Simulation summary

r²SCAN+rVV10 with HSE06 band edges run on NbOF3 (space group Cmcm, No. 63), W atom occupying a Nb lattice site (remark: further charges may be stable) finished: unpaired electrons (charge +1) = 0.00, unpaired electrons (charge 0) = 1
r2SCAN run on Si3Ge7 (space group R3m, No. 160) finished: density = 4.487 g/cm³, mean distance to the nearest neighbour = 2.416 Å, lattice constant a = 3.959 Å, lattice constant c = 48.48 Å, mean distance from the Si site to its 4 nearest neighbours = 2.407 Å
r2SCAN run on CrMnCoSi(110) surface (space group F-43m, No. 216), film 4.0 angstroms in thickness finished: density of states within about 0.2 eV of the Fermi level = 0.549 states/eV per atom, spin polarisation near the Fermi level = -0.19 %, largest spin moment on one atom = 3.971 μB
PBEsol run on YVSe4 (space group I41/a) finished: formation energy = -0.91 eV per atom
r2SCAN run on ZrFe (space group Pm-3m, No. 221) finished: elastic constant (C11) = 248 GPa, elastic constant (C12) = 59.5 GPa, elastic constant (C44) = 39.1 GPa
r²SCAN+rVV10 run on K2HgBr2Cl2 (space group Pbam, No. 55) finished: field gradient Vzz (K) = -0.90 ×10²¹ V/m², field gradient's asymmetry (K) = 0.00, quadrupole coupling size (K) = 1.31 MHz, highest NQR line (K) = 0.655 MHz, field gradient Vzz (Br) = -13.7 ×10²¹ V/m², field gradient's asymmetry (Br) = 0.41
r²SCAN+SOC run on NbTaInC (space group P-3m1, No. 164) finished: volume = 15.7 Å³ per atom
r2SCAN run on TiCoSi (space group P-62m, No. 189) finished: field gradient Vzz (Ti) = -1.17 ×10²¹ V/m², field gradient's asymmetry (Ti) = 0.07, quadrupole coupling size (Ti) = 6.98 MHz, highest NQR line (Ti) = 1.49 MHz, field gradient Vzz (Co) = 0.16 ×10²¹ V/m², field gradient's asymmetry (Co) = 0.16